Ag3Br9Os [Cc, #9] | r2SCAN+rVV10 | Ag 4d orbital occupancy per atom: 9.8 | silver 4d band centre (filled states only, Fermi level at zero): -3.11 eV | Os 5d orbital occupancy per atom: 6.2 | osmium 5d band centre (filled states only, Fermi level at zero): -3.50 eV | Br 4p orbital occupancy per atom: 5.3 | bromine 4p band centre (filled states only, Fermi level at zero): -2.65 eV
Ca2Ga2GeRh5 [P4/mbm, #127] | r2SCAN | Ge 4s orbital occupancy per atom: 1.4 | germanium 4s band centre (filled states only, Fermi level at zero): -9.54 eV | Ge 4p orbital occupancy per atom: 2.8 | germanium 4p band centre (filled states only, Fermi level at zero): -3.88 eV
BaGeLi2S4 [I-42m, #121] | r2SCAN | Ba 5p orbital occupancy per atom: 6.0 | occupied Ba 5p band center relative to the valence band maximum: -11.69 eV | Ge 4s orbital occupancy per atom: 1.2 | occupied Ge 4s band center relative to the valence band maximum: -9.56 eV | Ge 4p orbital occupancy per atom: 2.2 | S 3p orbital occupancy per atom: 5.0
Au4CuSn2Sr [R-3m, #166] | r2SCAN | Sn 5p orbital occupancy per atom: 3.1 | tin 5p band centre (filled states only, Fermi level at zero): -3.36 eV
BeHgSe2 [Pna2_1, #33] | r2SCAN | Hg 5d orbital occupancy per atom: 10 | occupied Hg 5d band center relative to the valence band maximum: -6.44 eV | Se 4p orbital occupancy per atom: 4.7 | occupied Se 4p band center relative to the valence band maximum: -2.53 eV
Ba5Sn2Te2 [Cmce, #64] | r2SCAN+rVV10 | Ba 5p orbital occupancy per atom: 6.0 | occupied Ba 5p band center relative to the valence band maximum: -14.26 eV | Sn 5s orbital occupancy per atom: 1.7 | occupied Sn 5s band center relative to the valence band maximum: -6.56 eV | Sn 5p orbital occupancy per atom: 4.1 | occupied Sn 5p band center relative to the valence band maximum: -1.14 eV
HfOSe [P2_13, #198] | r2SCAN | Hf 5d orbital occupancy per atom: 2.0 | occupied Hf 5d band center relative to the valence band maximum: -3.73 eV | O 2p orbital occupancy per atom: 4.9 | occupied O 2p band center relative to the valence band maximum: -4.30 eV | Se 4p orbital occupancy per atom: 4.6 | occupied Se 4p band center relative to the valence band maximum: -2.00 eV
Bi2Si3O9 [P63/m] | r2SCAN | Bi 6s orbital occupancy per atom: 1.7 | occupied Bi 6s band center relative to the valence band maximum: -7.76 eV | Bi 6p orbital occupancy per atom: 1.3 | occupied Bi 6p band center relative to the valence band maximum: -3.78 eV | Si 3p orbital occupancy per atom: 0.9 | occupied Si 3p band center relative to the valence band maximum: -4.73 eV
Zr4AuC2Sb [P-6m2] | r2SCAN | Sb 5s orbital occupancy per atom: 1.6 | antimony 5s band centre (filled states only, Fermi level at zero): -10.09 eV | Sb 5p orbital occupancy per atom: 3.5 | antimony 5p band centre (filled states only, Fermi level at zero): -3.66 eV
Mg8Pd [I4/mmm, #139] | r2SCAN | Pd 4d orbital occupancy per atom: 9.7 | palladium 4d band centre (filled states only, Fermi level at zero): -3.27 eV
Ba2BiMnO6 [Fm-3m, #225] | r2SCAN+U | Ba 5p orbital occupancy per atom: 5.9 | barium 5p band centre (filled states only, Fermi level at zero): -11.39 eV | Bi 6s orbital occupancy per atom: 1.1 | bismuth 6s band centre (filled states only, Fermi level at zero): -9.56 eV | Bi 6p orbital occupancy per atom: 1.2 | bismuth 6p band centre (filled states only, Fermi level at zero): -5.28 eV
C3Ge3Mo4Ti2 [C2/c, #15] | r2SCAN | Ge 4p orbital occupancy per atom: 2.8 | germanium 4p band centre (filled states only, Fermi level at zero): -3.57 eV | C 2p orbital occupancy per atom: 3.2 | carbon 2p band centre (filled states only, Fermi level at zero): -5.01 eV
BaCo2F8Mg [P-1, #2] | r2SCAN+U | Ba 5p orbital occupancy per atom: 5.9 | occupied Ba 5p band center relative to the valence band maximum: -10.41 eV | Co 3d orbital occupancy per atom: 7.1 | occupied Co 3d band center relative to the valence band maximum: -2.23 eV | F 2p orbital occupancy per atom: 5.8 | occupied F 2p band center relative to the valence band maximum: -3.52 eV
LaNp3Rb4Se8 [R-3m, #166] | r2SCAN+rVV10 | Np 5f orbital occupancy per atom: 4.2 | occupied Np 5f band center relative to the valence band maximum: -0.50 eV | Se 4p orbital occupancy per atom: 4.8 | occupied Se 4p band center relative to the valence band maximum: -2.61 eV
AsInMg [R-3m, #166] | r2SCAN+rVV10 | In 5s orbital occupancy per atom: 1.5 | indium 5s band centre (filled states only, Fermi level at zero): -4.51 eV | In 5p orbital occupancy per atom: 1.4 | As 4s orbital occupancy per atom: 1.7 | arsenic 4s band centre (filled states only, Fermi level at zero): -11.23 eV | As 4p orbital occupancy per atom: 4.5
AcBeGeH [P3m1, #156] | r2SCAN | Ge 4p orbital occupancy per atom: 2.9 | occupied Ge 4p band center relative to the valence band maximum: -1.71 eV | H 1s orbital occupancy per atom: 0.9 | occupied H 1s band center relative to the valence band maximum: -5.14 eV